First-principles data

monoclinic Bi4ZrSi5O18 [Pm] | r2SCAN | conventional cell volume (28 atoms) 397.0 Å³ | volume per atom 14.18 Å³
orthorhombic FeMn3B2 [Fmm2] | PBEsol | volume of the conventional unit cell (24 atoms) 202.5 Å³
orthorhombic Cd2Hg4Zn6Te3Se9 [Fmm2] | MACE-MPA-0 (machine-learned potential) | unit cell volume 2736 Å³ | number of atoms in the cell 96
orthorhombic MgTiAg4 [Cmmm] | PET-OMAD-S (machine-learned potential) | cell volume V (Z = 2) 200.6 Å³ | volume per atom 16.72 Å³
trigonal Cd2Hg2SSe3 [P3m1] | LDA | unit cell volume 213.2 Å³ | number of atoms in the cell 8
rhombohedral ScPt2Ga4 [R-3m] | SevenNet-0 (machine-learned potential) | unit cell volume (hexagonal axes) 356.5 Å³ | number of formula units Z 3
Hf2Zr4CoSn2 [Amm2] | MACE-MPA-0 (machine-learned potential) | cell volume (18 atoms) 377.9 Å³
Pb3Zn3(TeO6)(PO4)2 [P321] | HSE06 | unit-cell volume (23 atoms) 322.0 Å³
orthorhombic RbAu2SbSe4 [I222] | r²SCAN+rVV10 | unit cell volume (16 atoms) 490.4 Å³
In2Ga3AlAs6 [P1] | PET-OMat-S (machine-learned potential) | cell volume V (24 atoms) 614.6 Å³
MgHg2O3 [Pmm2] | r2SCAN | cell volume 183.6 Å³ | number of atoms in the cell 12 | volume per atom 15.30 Å³
orthorhombic Ni13Au3 [Amm2] | r2SCAN | volume of the unit cell (32 atoms) 382.7 Å³
orthorhombic CaVO3 [Cmcm] | MACE-MPA-0 (machine-learned potential) | volume of the unit cell (Z = 4) 351.0 Å³
orthorhombic chromium sulfide chloride [Pmmn] | r²SCAN+rVV10 | cell volume (Z = 2) 119.6 Å³
SrThV2O8 [I-4m2] | HSE06 | volume of the conventional unit cell (24 atoms) 354.7 Å³ | volume per atom 14.78 Å³
rhombohedral LaTi4Se8 [R-3m] | r2SCAN | cell volume V (hexagonal axes, 39 atoms) 978.5 Å³
tetragonal HgIn2Te4 [I-42m] | optB86b-vdW | unit-cell volume 492.4 Å³ | number of atoms in the cell 14 | volume per atom 35.17 Å³
rock-salt hafnium carbide [Fm-3m] | AM05 | unit cell volume (8 atoms) 97.23 Å³ | volume per atom 12.15 Å³
GaAlSe3 [Pnma] | r²SCAN+rVV10 | cell volume (20 atoms) 477.8 Å³
PtCd2 [Fm-3m] | PBEsol | unit-cell volume (Z = 4) 255.0 Å³
orthorhombic Y2ZrO5 [Cmcm] | r2SCAN | unit cell volume 500.5 Å³ | number of atoms in the cell 32
orthorhombic TlCu3O6 [Cmmm] | r²SCAN+U | volume of the conventional unit cell (Z = 2) 215.0 Å³
monoclinic Ra2TiO4 [P2_1/c] | r2SCAN | unit-cell volume (Z = 4) 531.2 Å³
hexagonal FeRu2Be3 [P6_3/mmc] | r2SCAN | volume of the conventional unit cell 121.8 Å³ | number of atoms in the cell 12